Task: estimate the r2SCAN result for SrMgAl (space group Imm2).
Answer: E_form -0.15 eV per atom

Task: estimate the HSE06 result for Al2HfO5 (space group Cmcm, #63).
Answer: calculated electronic band gap 6.82 eV

Task: estimate the r2SCAN result for Pt2TaGa (space group P6_3/mmc, #194).
Answer: number of 5d electrons per platinum atom in filled states 8.8, DOS-weighted average of E − EF over occupied Pt 5d states -4.87 eV, number of 5d electrons per tantalum atom in filled states 3.8, DOS-weighted average of E − EF over occupied Ta 5d states -3.58 eV, number of 4s electrons per gallium atom in filled states 1.2 and DOS-weighted average of E − EF over occupied Ga 4s states -8.19 eV

Q: What does r2SCAN give for MgAg5 (space group Cmmm, #65)?
A: The volume-normalized absorption cross section of a small nanosphere in water (400–700 nm) is 39 μm²/μm³ and the volume-normalized absorption cross section of a small nanosphere in water (700–1350 nm) is 0.60 μm²/μm³.